Calculated properties

monoclinic K2SrPuO4 [P2/m, no. 10] by r2SCAN => energy above the convex hull 0.0 meV atom⁻¹, atomization energy per atom 4.93 eV per atom, calculated density 5.65 g/cc, ΔHf (incl. SOC) -2.680 eV per atom
cubic BaSnO3 [Pm-3m] by r2SCAN => energy above the convex hull 0.0 meV atom⁻¹, atomization energy per atom 5.23 eV per atom, calculated density 7.16 g/cc, ΔHf (incl. SOC) -2.458 eV per atom; vs lab value: density = 7.238 g/cm³
monoclinic Ag3SeAt [P21, no. 4] by r2SCAN+rVV10 => energy above the convex hull 21 meV atom⁻¹, calculated density 8.09 g/cc, ΔHf (incl. SOC) -0.083 eV per atom, DOS at EF with SOC 0.003 per eV per atom
C6H5F [P43212] by r2SCAN+rVV10 => energy above the convex hull 192 meV atom⁻¹, atomization energy per atom 5.10 eV per atom, calculated density 1.41 g/cc
trigonal MgCdSe2 [P3m1, no. 156] by r2SCAN+rVV10 => energy above the convex hull 72 meV atom⁻¹, atomization energy per atom 3.16 eV per atom, calculated density 4.98 g/cc
triclinic Na4ReO5 [P-1, no. 2] by r2SCAN => energy above the convex hull 24 meV atom⁻¹, atomization energy per atom 4.48 eV per atom, calculated density 5.04 g/cc, ΔHf (incl. SOC) -1.871 eV per atom
C15H15N5O4 [P-1] by r2SCAN+rVV10 => energy above the convex hull 390 meV atom⁻¹, atomization energy per atom 4.83 eV per atom, calculated density 1.57 g/cc
orthorhombic Ba3SiO [Imma, no. 74] by r2SCAN+rVV10 => energy above the convex hull 0.0 meV atom⁻¹, atomization energy per atom 4.31 eV per atom, calculated density 4.99 g/cc
orthorhombic Rb3TaTe2Se2 [Fmm2, no. 42] by r2SCAN+rVV10 => energy above the convex hull 29 meV atom⁻¹, atomization energy per atom 3.79 eV per atom, calculated density 4.54 g/cc, ΔHf (incl. SOC) -1.133 eV per atom
monoclinic Li4VBr6F [Cm, no. 8] by r2SCAN+U+rVV10 => energy above the convex hull 61 meV atom⁻¹, calculated density 3.43 g/cc
tetragonal Rb2FeF5 [P4/mmm, no. 123] by r2SCAN+U => energy above the convex hull 18 meV atom⁻¹, calculated density 3.49 g/cc
Li3Bi7S12 [C2/m] by r2SCAN => energy above the convex hull 1 meV atom⁻¹, atomization energy per atom 3.21 eV per atom, calculated density 5.90 g/cc, ΔHf (incl. SOC) -0.556 eV per atom